According to RPA@r²SCAN, ScB3N4 (Pm) has a heat of formation of -1.0 eV/atom.